First-principles data

As3Ge2PZn2 in C2, conduction-band electrons / HSE06 + SOC / peak thermoelectric power factor per relaxation time at 300 K for a thermopower magnitude of 100 μV/K or more: 12 ×10¹⁰ W/(m K² s) / peak thermoelectric power factor per relaxation time at 600 K for a thermopower magnitude of 100 μV/K or more: 54 ×10¹⁰ W/(m K² s)
Na3BiO(OH)4·2H2O in P-1, electrons / r2SCAN + SOC / (S²σ/τ)_max at T = 300 K: 6.1 ×10¹⁰ W/(m K² s) / (S²σ/τ)_max at T = 600 K: 7.4 ×10¹⁰ W/(m K² s) / (S²σ/τ)_max at T = 900 K: 6.8 ×10¹⁰ W/(m K² s)
zirconium triselenide (ZrSe3) in Cmcm, conduction-band electrons / r2SCAN + SOC (remark: The undoped crystal's own electrons and holes change the coefficient by 10 μV/K or more up to 10¹⁸ per cm³ at 600 K and up to 10¹⁹ at 900 K, and the second set's often at heavier doping and lower temperature too. Those values hang on the gap, and on giving electrons and holes the same relaxation time. r2SCAN usually makes a gap too narrow) / (S²σ/τ)_max at T = 300 K: 22 ×10¹⁰ W/(m K² s) / (S²σ/τ)_max at T = 600 K: 53 ×10¹⁰ W/(m K² s) / (S²σ/τ)_max at T = 900 K: 100 ×10¹⁰ W/(m K² s)
changchengite (BiIrS), conduction-band electrons / HSE06 + SOC / peak thermoelectric power factor per relaxation time at 300 K for a thermopower magnitude of 100 μV/K or more: 22 ×10¹⁰ W/(m K² s)
Ta2Rh2InSb (tantalum rhodium indium antimonide) in I-42d, p-type carriers / HSE06 + SOC / (S²σ/τ)_max at T = 300 K: 7.7 ×10¹⁰ W/(m K² s) / (S²σ/τ)_max at T = 600 K: 22 ×10¹⁰ W/(m K² s) / (S²σ/τ)_max at T = 900 K: 35 ×10¹⁰ W/(m K² s)
AsCdGeP in I212121, p-type carriers / HSE06 + SOC / (S²σ/τ)_max at T = 300 K: 8.4 ×10¹⁰ W/(m K² s) / (S²σ/τ)_max at T = 600 K: 30 ×10¹⁰ W/(m K² s) / (S²σ/τ)_max at T = 900 K: 54 ×10¹⁰ W/(m K² s)
Ag3Ga3Se8Si in P-4, conduction-band electrons / r2SCAN + SOC / (S²σ/τ)_max at T = 300 K: 1.6 ×10¹⁰ W/(m K² s) / (S²σ/τ)_max at T = 600 K: 4.3 ×10¹⁰ W/(m K² s) / (S²σ/τ)_max at T = 900 K: 7.4 ×10¹⁰ W/(m K² s)
GaH2(BH4) in C2/c, holes / HSE06 + SOC / (S²σ/τ)_max at T = 300 K: 10 ×10¹⁰ W/(m K² s) / (S²σ/τ)_max at T = 600 K: 22 ×10¹⁰ W/(m K² s) / (S²σ/τ)_max at T = 900 K: 28 ×10¹⁰ W/(m K² s)